Pt$_{3}$Rh$_{2}$Nb$_{3}$ (Pmmm) | DFT (r2SCAN) | density of states at the Fermi level with spin-orbit coupling: 0.64 per eV per atom | atomization energy per atom with SOC: 6.24 eV per atom
InGa4As2Sb3 (R3m), (11-20) surface, 8.5 Å film | rMS-RPBEl | surface IP: 4.64 eV
ordered Rb$_{0.5}$K$_{0.5}$PuCl$_{4}$ (P2/m) | hybrid DFT (HSE06) | calculated smallest direct gap: 3.66 eV
K$_{3}$TlS$_{2}$O$_{8}$ (P$\bar{3}$m1) | DFT (r2SCAN) | electron mass m* in the basal (ab) plane: 1.2 m_e | effective mass of electrons along the crystallographic c axis: 2.3 m_e
Hg$_{3}$BeTeS$_{3}$ (R3m) | r2SCAN+SOC | effective mass of electrons: 0.11 m_e
(0001) Ba$_{3}$CoC$_{3}$N$_{3}$ surface (P6$_{3}$/m), Ba$_{3}$CoC$_{3}$N$_{3}$ termination above Ba$_{3}$CoC$_{3}$N$_{3}$, from the bulk band edges | DFT (r2SCAN) | surface electron affinity (EA): 1.41 eV
AgGa2VO6 (C2/c) | DFT (r2SCAN) | energy separation ΔE to the next valence band: 0.00 eV
Ga$_{8}$Au$_{2}$Ni$_{3}$ (Cmmm) | DFT (r2SCAN) | Ni 3d orbital occupancy per atom: 8.9 | band center ε_3d − E$_{F}$ of occupied Ni states: -2.39 eV | Au 5d orbital occupancy per atom: 9.5 | band center ε_5d − E$_{F}$ of occupied Au states: -5.69 eV | Ga 4s orbital occupancy per atom: 1.1 | band center ε_4s − E$_{F}$ of occupied Ga states: -7.13 eV
Li4MnHfO6 (C2) | r2SCAN+U | effective density of states for holes at T = 300 K: 2.6e+20 per cm³ | energy separation to the next valence band of the same spin: 0.02 eV | absolute energy difference between the majority- and minority-spin VBMs: 0.08 eV
ThCa$_{6}$O$_{8}$ (Fm$\bar{3}$m) | hybrid DFT (HSE06) | calculated smallest direct gap: 5.28 eV | calculated fundamental gap including spin–orbit effects: 4.80 eV | density: 4.28 g/cm³ | decomposition energy (negative if stable): 146 meV atom⁻¹
MnPt8 (Immm) | DFT (r2SCAN) | elastic modulus c$_{11}$: 387 GPa | elastic modulus c$_{12}$: 174 GPa | elastic modulus c$_{13}$: 204 GPa | elastic modulus c$_{22}$: 361 GPa | elastic modulus c$_{23}$: 216 GPa | elastic modulus c$_{33}$: 327 GPa
ordered Ni$_{3}$Ga$_{0.2}$Al$_{0.8}$ (P4/mmm) | DFT (r2SCAN) | magnetisation μ$_{0M}$: 0.24 T | degree of spin polarisation at the Fermi energy: -60 %
CuRu$_{3}$Si$_{2}$ (P4/mmm) | optB88-vdW | calculated bandgap: 0.00 eV
Sn$_{3}$GaPd$_{4}$Ca$_{2}$ (P$\bar{4}$m2) | DFT (r2SCAN) | imaginary part of the interband dielectric function at 0.5 eV: 82 | imaginary part of the interband dielectric function at 0.75 eV: 46 | imaginary part of the interband dielectric function at 1 eV: 28 | imaginary part of the interband dielectric function at 1.25 eV: 22 | imaginary part of the interband dielectric function at 1.5 eV: 16 | imaginary part of the interband dielectric function at 2 eV: 8.8
tetragonal zinc orthotitanate, neutral V$_{\mathrm{Ti}}$ defect, Ti-rich | DFT (r2SCAN) | formation energy of the unrelaxed defect: 16.08 eV | change in net magnetisation: 2 μ_B
Li2GeSe2Te (Imm2), -1.5% biaxial strain in the (001) plane | hybrid DFT (HSE06) | calculated minimum direct energy gap: 2.150 eV